Computed values

mTASK predicts that AgCuF₆ (P312, no. 149) has a magnetic moment of 0.00 μB per atom.

DFT (r2SCAN) predicts that Ag₁₂Au₄Te₇Se (R32, no. 155) has a magnetic moment of 0.00 μB per atom.

DFT (r2SCAN) gives Sr7Al6HfO18 (R-3) a magnetic moment of 0.00 μB per atom.

DFT (r2SCAN) gives Ni₂Co₃O₉ (P1̄, no. 2) a magnetic moment of 0.07 μB per atom.

r²SCAN+rVV10 gives Bi₃O₅ (C2/m, no. 12) a magnetic moment of 0.00 μB per atom.

r²SCAN+rVV10 predicts that C₁₂H₁₂Cl₂CuN₄O₁₀ (P1̄, no. 2) has a magnetic moment of 0.02 μB per atom.

DFT (r2SCAN) gives VTc₆Ge (P6̄m2, no. 187) (remark: the magnetic order is undecided) a magnetic moment of 0.05 μB per atom.

r²SCAN+rVV10 gives Tl₃Ca₂NpTe₆ (C2/m, no. 12) a magnetic moment of 0.00 μB per atom.

hybrid DFT (HSE06) gives a (100)-oriented Ba₂VS₄ surface (I4/mmm, no. 139) (d_slab = 11.5 Å) a magnetic moment of 0.14 μB per atom.

DFT (r2SCAN) predicts that Ti₂FeCoRh₂Al₂ (P4̄m2, no. 115) has a magnetic moment of 0.00 μB per atom.

rev-vdW-DF2 gives Ge2SeS (Pmn21) a magnetic moment of 0.00 μB per atom.

r²SCAN+U gives Sr₂MnNbO₆ (C2/m, no. 12) a magnetic moment of 0.00 μB per atom.

rMS-RPBEl gives MnS₂ (R3̄m, no. 166) a magnetic moment of 0.99 μB per atom.

DFT (r2SCAN) predicts that Rh₈In (I4/mmm, no. 139) has a magnetic moment of 0.39 μB per atom.

DFT (r2SCAN) predicts that Ba9Al4 (I4/m) has a magnetic moment of 0.03 μB per atom.

DFT (r2SCAN) predicts that MnCo2Sn3 (Cmmm) (+2% biaxial strain in the (100) plane, other dimensions held) has a magnetic moment of 1.00 μB per atom.

HSE06+D3 predicts that TeSe₂ (P3̄m1, no. 164) has a magnetic moment of 0.00 μB per atom.

hybrid DFT (HSE06) predicts that Mn₄Zn₃GaPb₄ (Amm2, no. 38) (remark: not the ground state) has a magnetic moment of 1.34 μB per atom.

r²SCAN+U gives CeMo₂SbO₉ (C2/c, no. 15) a magnetic moment of 0.08 μB per atom.

DFT (r2SCAN) predicts that CrTa₄NbC₆ (P2/m, no. 10) has a magnetic moment of 0.19 μB per atom.

DFT (PBEsol) predicts that FeMn (Pm3̄m, no. 221) has a magnetic moment of 1.51 μB per atom.

DFT (r2SCAN) gives Pt3Bi2Se2 (C2/m) a magnetic moment of 0.00 μB per atom.

DFT (r2SCAN) predicts that BaNiNpS3 (Cmcm) has a magnetic moment of 0.50 μB per atom.

DFT (r2SCAN) gives Co₂Zn₃Si (Fd3̄m, no. 227) a magnetic moment of 0.00 μB per atom.

DFT (r2SCAN) gives K3BiO4 (P2/c) a magnetic moment of 0.00 μB per atom.

mBEEF gives NbCoNiAl (F4̄3m, no. 216) (pressure: 3 GPa) a magnetic moment of 0.41 μB per atom.

DFT (r2SCAN) gives cubic Laves phase YbCo₂ a magnetic moment of 0.99 μB per atom.

DFT (r2SCAN) predicts that Ta₄MoMn (P4/mmm, no. 123) has a magnetic moment of 0.00 μB per atom.

DFT (r2SCAN) gives HoNbGe (P4/nmm, no. 129) (remark: 4f moments left out) a magnetic moment of 0.22 μB per atom.

DFT (r2SCAN) predicts that LaPtO3 (Pbcm) has a magnetic moment of 0.00 μB per atom.

DFT (r2SCAN) gives Zn₃Ti₂GeN₆ (Cm, no. 8) a magnetic moment of 0.00 μB per atom.

DFT (r2SCAN) gives Fe₂VSe₄ (Cm, no. 8) a magnetic moment of 0.00 μB per atom.